At the r2SCAN+U level, Ba2NiPoO6 (space group C2/m) shows a unit cell volume (Z = 4) of 592.0 Å³ and a volume per atom of 14.80 Å³.

At the MACE-MPA-0 (machine-learned potential) level, TaWNi (space group Ima2) shows a unit cell volume (Z = 4) of 178.2 Å³.

According to r2SCAN, K2Cr2SnS6 (space group C2/m) has a unit cell volume of 506.0 Å³ and a number of formula units Z of 2.

At the r2SCAN level, LiYSTe (space group P3m1) shows a unit cell volume of 106.7 Å³ and a number of atoms in the cell of 4.

According to r2SCAN, Ge3Te4 (space group R3m) has a unit cell volume (hexagonal axes) of 657.1 Å³ and a number of atoms in the cell of 21.

According to PBEsol, Mg2BeHg3Se3Te3 (space group Cm) has a unit cell volume (24 atoms) of 682.3 Å³.

At the r2SCAN+U level, LaCoO3 (space group Pbam) shows a unit cell volume of 118.2 Å³ and a number of atoms in the cell of 10.

According to vdW-DF3-opt2, Zr2InC MAX phase (space group P63/mmc) has a unit cell volume (8 atoms) of 145.4 Å³.

At the LDA level, V3CoIr2 (space group C2/m) shows a unit cell volume (Z = 2) of 150.0 Å³ and a volume per atom of 12.50 Å³.

According to r2SCAN+U+rVV10, KCoAsO4 (space group R-3) has a unit cell volume (hexagonal axes) of 624.1 Å³, a number of formula units Z of 6 and a volume per atom of 14.86 Å³.

According to MACE-MPA-0+D3(BJ) (machine-learned potential), Ca2AgO6I (space group R3) has a unit cell volume (hexagonal axes) of 430.1 Å³ and a number of atoms in the cell of 30.

At the PBEsol level, MnCo3 (space group P63/mmc) shows a unit cell volume (Z = 2) of 79.83 Å³.

According to LDA, Sr(OH)2 (space group Pnma) has a unit cell volume of 212.4 Å³ and a number of formula units Z of 4.

At the SevenNet-l3i5+D3(BJ) (machine-learned potential) level, GeSiO4 (space group C2) shows a unit cell volume of 367.9 Å³ and a number of formula units Z of 4.

At the AM05 level, Zr2PtCo3Si4 (space group P-4m2) shows a unit cell volume (10 atoms) of 136.9 Å³.

According to r2SCAN, Pb2TiO4 (space group P42/mbc) has a unit cell volume (Z = 4) of 455.0 Å³.

According to HSE06, Zn2AlPN4 (space group I-4) has a unit cell volume of 166.1 Å³, a number of atoms in the cell of 16 and a volume per atom of 10.38 Å³.

According to HSE06, ordered Ga1.5Al0.5O3 (space group R-3) has a unit cell volume (hexagonal axes, 60 atoms) of 559.8 Å³.

According to r2SCAN, Sc3MnC4 (space group Immm) has a unit cell volume of 182.6 Å³ and a number of atoms in the cell of 16.

According to PET-OMat-S (machine-learned potential), Hf3ScN4 (space group Pm-3m) has a unit cell volume of 92.68 Å³, a number of formula units Z of 1 and a volume per atom of 11.58 Å³.

At the PBE level, Li2TaNbO6 (space group R3) shows a unit cell volume (hexagonal axes, 30 atoms) of 326.0 Å³.

At the r2SCAN level, W5Ge3 (space group I4/mcm) shows a unit cell volume of 483.5 Å³ and a number of formula units Z of 4.

At the LDA level, Pt2CuAl (space group Pmmm) shows a unit cell volume (4 atoms) of 53.23 Å³.

At the r2SCAN level, rutile-type IrO2 shows a unit cell volume (6 atoms) of 63.67 Å³.

At the r2SCAN level, MoGaB (space group Cmcm) shows a unit cell volume of 139.2 Å³ and a number of atoms in the cell of 12.

According to r2SCAN+rVV10, Cs3NaAu2P2 (space group Pm) has a unit cell volume of 255.4 Å³ and a number of formula units Z of 1.

According to PET-MAD-S 1.6 (machine-learned potential), Ba2SnS4 (space group Ama2) has a unit cell volume (28 atoms) of 861.8 Å³.

According to r2SCAN, Sc2RuAu (space group Fm-3m) has a unit cell volume of 283.0 Å³ and a number of formula units Z of 4.

According to r2SCAN, Rb3Co2H9 (space group R3m) has a unit cell volume (hexagonal axes) of 604.4 Å³ and a number of formula units Z of 3.

According to SCAN, Hf3VCN3 (space group Amm2) (remark: doubtful) has a unit cell volume of 177.5 Å³ and a number of atoms in the cell of 16.

At the r2SCAN level, NaTaN2 (space group R-3m) shows a unit cell volume (hexagonal axes) of 142.4 Å³ and a number of atoms in the cell of 12.

At the PBEsol level, AuScHf2O6 (space group Pmm2) shows a unit cell volume (Z = 1) of 136.5 Å³.